Simulation summary

According to r²SCAN, Zr3CSe3 (space group P21/m) has an abs. cross section per particle volume (small sphere in water, 400–700 nm) of 15 μm²/μm³ and an abs. cross section per particle volume (small sphere in water, 700–1350 nm) of 5.9 μm²/μm³.
At the r²SCAN level, SrRu<sub>2</sub>S<sub>5</sub> (space group Cmc2<sub>1</sub>, no. 36) shows a ρ<sub>calc</sub> of 5.20 g/cm3, an energy above the convex hull of competing phases of 81 meV atom⁻¹ and a cohesive energy (E<sub>coh</sub>) of 4.71 eV per atom.
According to r²SCAN+U, CaCo(SO<sub>4</sub>)<sub>2</sub> (space group C2/m, no. 12) has a hole effective mass along b of 21 m₀, an effective hole mass along a direction 8° from the a axis of 26 m₀ and a valence-band hole effective mass at an angle of 8° to the reciprocal axis c* of 45 m₀.
According to r²SCAN, TiMnP (space group Pnma, no. 62) has a volume scaling exponent of the magnetic moment of 2.46 and a bulk modulus of 164 GPa.
At the r²SCAN level, Fe<sub>5</sub>Pt (space group Cmmm, no. 65) shows a maximum local moment m<sub>max</sub> of 2.98 Bohr magnetons, a magnetic polarization J of 2.27 T, an abs(P(E<sub>F</sub>)) of 31 % and an energy of the lowest non-ferromagnetic order relative to the ferromagnetic state of 192 meV per magnetic atom.
According to r²SCAN+U, potassium tetrafluorocobaltate(II) (space group C2/m, no. 12) has a bulk modulus divided by modulus of rigidity of 2.21, a longitudinal sound velocity of 5.10 km/s, a transverse elastic wave velocity v<sub>t</sub> of 2.71 km/s, a mean acoustic wave velocity of 3.03 km/s, a Θ<sub>D</sub> of 362 K and a lower limit of lattice thermal conductivity of 0.95 W/(m·K).
At the r²SCAN+rVV10 level, HgS (space group I-43m) shows an energy above the hull (EAH) of 194 meV atom⁻¹, a cohesive energy (E<sub>coh</sub>) of 1.96 eV per atom, a ρ<sub>calc</sub> of 5.94 g/cm3 and a formation energy with SOC of -0.056 eV per atom. As measured, HgS (cinnabar, P3121) has a density of 8.187 g/cm³ (298 K, X-ray density). As measured, HgS (phase not stated) has a cohesive energy of 391 kJ/mol (heats of formation). As measured, HgS (α (cinnabar), P3121) has a formation enthalpy of -58.2 kJ/mol (298 K).
According to r²SCAN, Ba<sub>8</sub>PdAg<sub>2</sub> (space group C2/m, no. 12) has an average Bader volume of Ba of 49.7 Å3, an average Bader volume of Pd of 49.7 Å3 and an average Bader volume of Ag of 56.4 Å3.
At the r²SCAN+rVV10 level, C<sub>30</sub>H<sub>30</sub>N<sub>2</sub>O<sub>16</sub>Y<sub>2</sub> (space group P-1, no. 2) shows a bulk modulus divided by modulus of rigidity of 2.33, a longitudinal sound velocity of 4.36 km/s, a transverse elastic wave velocity v<sub>t</sub> of 2.27 km/s, a mean acoustic wave velocity of 2.54 km/s, a Θ<sub>D</sub> of 355 K and a lower limit of lattice thermal conductivity of 1.1 W/(m·K).
At the r²SCAN+rVV10 level, La<sub>4</sub>SiSbSe<sub>2</sub> (space group P2/m, no. 10) shows a Drude plasma energy ħΩ_p of 3.19 eV, a root-mean-square Fermi velocity of 6.49 ×10⁵ m/s, an interconnect figure of merit ρλ of 31.5 ×10⁻¹⁶ Ω m², a minimum plasma energy ħω_p of 3.12 eV, a highest plasma frequency ω<sub>p</sub> in any direction of 3.27 eV and a ρ × λ (best axis) of 30.3 ×10⁻¹⁶ Ω m².
At the r²SCAN+rVV10 level, a-BC:H (40 at.% B, 55 at.% C and 5 at.% H, ρ = 2.449 g/cm³) (remark: a learned potential made the glass; this method failed its lab check; its conductivities tend to be low) shows a thermal conductivity (Allen-Feldman, 300 K) of 1.75 W/(m·K) and an α(300 K) of 0.772 mm²/s.
At the r²SCAN level, Ca<sub>3</sub>Cu<sub>6</sub>Al<sub>2</sub> (space group Im-3m, no. 229) shows an unscreened intraband plasma energy of 4.23 eV, a lowest plasmon excitation energy of 12.28 eV, a Q<sub>LSP</sub> (−ε′/ε″) at 633 nm of 1.0, a solar-weighted absorptance of an optically thick sample of 33 %, a visible light transmittance of a 10 nm film of 40 % and a mean imaginary dielectric constant ε₂ due to interband transitions at wavelengths of 800 to 2500 nm of 32.
According to r²SCAN+U, Ba<sub>4</sub>GdCo<sub>3</sub>O<sub>12</sub> (space group Cm, no. 8) has a b-axis electron effective mass of 7.8 m₀, an electron mass 3° off the a-axis of 10 m₀ and an electron effective mass m<sub>e</sub>* at 3° from the (001) normal of 21 m₀.
According to r²SCAN+U, BiNi<sub>2</sub>O<sub>4</sub> (space group Fd-3m, no. 227) has an elastic stiffness C11 of 189 GPa, an elastic stiffness C12 of 143 GPa and an elastic stiffness C44 of 37.4 GPa.
According to r²SCAN, SrAg2MgF6 (space group P21/c) has an energy above the hull (EAH) of 65 meV atom⁻¹, a cohesive energy (E<sub>coh</sub>) of 4.28 eV per atom and a ρ<sub>calc</sub> of 5.12 g/cm3.
At the r²SCAN level, the (11-23) surface plane of Hf<sub>6</sub>N (space group P-31c, no. 163) shows an electron work function of 3.58 eV.